{"formula": "LaNbNi2Sn2", "sg": "Pmn21", "xc": "r2SCAN meta-GGA", "hole eff. mass (c direction) [m_e]": 0.56, "mh* along a [m_e]": 1.3, "hole effective mass along the b axis [m_e]": 5.4}
{"formula": "K2NpPuSe4", "sg": "No. 10", "xc": "r2SCAN+rVV10", "hole effective mass along the b axis [m_e]": 0.34, "hole effective mass at 5° from the a axis [m_e]": 3.1, "hole mass 5° off the ab-plane normal [m_e]": 21}
{"formula": "K(H2S)(SH)", "sg": "No. 36", "xc": "r2SCAN+rVV10", "hole eff. mass (c direction) [m_e]": 1.7, "mh* along a [m_e]": 3.2}
{"formula": "Li2AgSbSe4", "sg": "No. 82", "xc": "r2SCAN+rVV10", "effective mass of holes in the a–b plane [m_e]": 1.1, "hole eff. mass (c direction) [m_e]": 1.1}
{"formula": "Rb2Rh3S4", "sg": "No. 69", "xc": "r2SCAN meta-GGA", "hole effective mass along the b axis [m_e]": 1.4, "mh* along a [m_e]": 1.6}
{"formula": "SmTbS3", "sg": "Pnma", "xc": "r2SCAN meta-GGA", "mh* along a [m_e]": 0.71, "hole eff. mass (c direction) [m_e]": 0.98, "hole effective mass along the b axis [m_e]": 1.1}
{"formula": "Rb3Pb2Br3Cl4", "sg": "No. 44", "xc": "r2SCAN+rVV10", "mh* along a [m_e]": 0.22, "hole eff. mass (c direction) [m_e]": 0.49}
{"formula": "C16H14N2O4", "sg": "P-1", "xc": "r2SCAN+rVV10", "m*h (∥ [1−11]) [m_e]": 3.1, "effective mass of holes at an angle of 15° to [111] [m_e]": 5.3}